Computed values

At the r2SCAN shifted to the HSE06 gap level, lead dioxide (space group I4/m) shows a computed excess of the optical onset over the energy gap of 0.59 eV, a direct absorption edge (α = 10 μm⁻¹) of 2.67 eV, an absorption coefficient at 589 nm from direct transitions of 3.6 per μm and a η_max of an ideal 0.5 μm thick solar cell (direct transitions only) of 16.5 %.
At the r2SCAN+rVV10 shifted to the HSE06 gap level, CuAuGa2Te4 (space group I-4) shows a computed excess of the optical onset over the energy gap of 0.04 eV, a direct absorption edge (α = 10 μm⁻¹) of 1.90 eV, an absorption coefficient at 589 nm from direct transitions of 24 per μm and a η_max of an ideal 0.5 μm thick solar cell (direct transitions only) of 28.5 %.
At the r2SCAN+rVV10 shifted to the HSE06 gap level, AgBi2O3F (space group P2_1/m) shows a computed excess of the optical onset over the energy gap of 0.49 eV, a direct absorption edge (α = 10 μm⁻¹) of 3.74 eV, an absorption coefficient at 589 nm from direct transitions of 0.00 per μm and a η_max of an ideal 0.5 μm thick solar cell (direct transitions only) of 3.8 %.
At the r2SCAN+rVV10 shifted to the HSE06 gap level, Rb2Se2 (space group P-62m) shows a computed excess of the optical onset over the energy gap of 2.04 eV, a direct absorption edge (α = 10 μm⁻¹) of 4.58 eV, an absorption coefficient at 589 nm from direct transitions of 0.00 per μm and a η_max of an ideal 0.5 μm thick solar cell (direct transitions only) of 6.6 %.